DFT results

SiAsTe<sub>3</sub> (R-3) | r²SCAN+SOC (remark: The undoped crystal's own electrons and holes change the coefficient by 10 μV/K or more up to 10¹⁸ per cm³ at 600 K and up to 10¹⁹ at 900 K, and the second set's often at heavier doping and lower temperature too. Those values hang on the gap, and on giving electrons and holes the same relaxation time. r2SCAN usually makes a gap too narrow. HSE06 gives these bands a gap of 0.89 eV) | undoped electrical conductivity over relaxation time at 600 K: 0.011 ×10¹⁸ per Ω m s | undoped electrical conductivity over relaxation time at 900 K: 0.18 ×10¹⁸ per Ω m s
GdFeSi (P4/nmm) | r2SCAN | number of electrons in occupied 5d states per Gd atom: 2.3 | band center ε_5d − E<sub>F</sub> of occupied Gd states: -2.03 eV | number of electrons in occupied 4f states per Gd atom: 7.0 | band center ε_4f − E<sub>F</sub> of occupied Gd states: -5.00 eV | number of electrons in occupied 3d states per Fe atom: 6.7 | band center ε_3d − E<sub>F</sub> of occupied Fe states: -2.68 eV
Sr3Ga3TaSi2O14 (P321) | r²SCAN+SOC | VB spin splitting: 12 meV | conduction-band spin splitting: 1 meV | conduction-band spin-splitting coefficient α: 0.07 eV Å
CoIrGaAl (F-43m) | r2SCAN | unscreened Drude plasma frequency ħω_p: 4.60 eV | first (lowest) plasmon energy: 20.48 eV | plasmonic quality factor −ε<sub>1</sub>/ε<sub>2</sub> at 633 nm: 0.17 | solar absorptivity of the opaque material: 45 % | luminous transmittance T<sub>lum</sub> for a 10 nm thin film: 27 % | avg. Im ε<sub>inter</sub> for λ from 800 to 2500 nm: 22
TiCoAs (Pnma) | r2SCAN | interband ε<sub>2</sub> at 3 eV: 14 | interband ε<sub>2</sub> at 5 eV: 8.7
Zr2Ag2GeSiAs2 (P-4m2) | r2SCAN | ρλ along the worst axis: 91.8 ×10⁻¹⁶ Ω m²
Al3B3P4As2 (Cm), neutral As vacancy (4-fold site), 48-atom cell | r2SCAN | mean outward relaxation of the nearest neighbours around the defect: -0.170 Å | largest displacement of a host atom: 0.387 Å
K<sub>2</sub>Si<sub>4</sub>O<sub>9</sub> (P6<sub>3</sub>/m) | r²SCAN+SOC | VB spin splitting: 0.00 meV | valence-band spin-splitting strength α<sub>v</sub>: 0.00 eV Å | conduction-band spin splitting: 0.00 meV | conduction-band spin-splitting coefficient α: 0.00 eV Å
C28H26N4S4 (P-1) | r²SCAN+D3(BJ) | theoretical VBM–CBM gap: 0.90 eV
B3 AlAs, C–Be complex (C<sub>As</sub>–Be<sub>Al</sub>) | HSE06 | binding energy E<sub>b</sub> (isolated defects minus complex) for Be<sub>Al</sub>[1−] + C<sub>As</sub>[1−] + h⁺ ⇌ (Be<sub>Al</sub>-C<sub>As</sub>)[1−]: -0.35 eV | binding energy E<sub>b</sub> (isolated defects minus complex) for Be<sub>Al</sub>[1−] + C<sub>As</sub>[1−] ⇌ (Be<sub>Al</sub>-C<sub>As</sub>)[2−]: -0.79 eV
VMn<sub>6</sub>Ge (P4/mmm) | r2SCAN | magnitude of the Ge quadrupole coupling constant: 2.92 MHz | highest NQR transition frequency for Ge: 0.487 MHz
TiMnPtAl (F-43m) | r2SCAN | E<sub>hull</sub>: 44 meV atom⁻¹ | cohesive energy (E<sub>coh</sub>): 5.00 eV per atom | ρ: 9.92 g/cm3 | energy of formation including the spin-orbit interaction: -0.708 eV per atom
Cu<sub>3</sub>Au<sub>4</sub>Al<sub>2</sub> (C2/m) | r2SCAN | Cu 3d projected DOS at the Fermi level (states/eV per Cu atom): 0.089 | Au 5d projected DOS at the Fermi level (states/eV per Au atom): 0.080 | Al 3p projected DOS at the Fermi level (states/eV per Al atom): 0.34
ScHfCo<sub>2</sub>Al<sub>4</sub> (Amm2) | r2SCAN | single-crystal elastic constant C44: 63.2 GPa | single-crystal elastic constant C55: 88.5 GPa | single-crystal elastic constant C66: 126 GPa
LaFeO3 (P4mm) | PBEsol+DMFT | largest screened d-shell local moment in the paramagnetic phase: 4.571 μ_B | maximum short-time (τ = 0) d-shell moment: 4.608 μ_B
BaAu<sub>3</sub>Si (R3m) | r2SCAN | reflectivity for light of wavelength 450 nm: 35 % | reflectivity for light of wavelength 550 nm: 42 % | reflectivity for light of wavelength 633 nm: 56 % | reflectivity for light of wavelength 650 nm: 58 %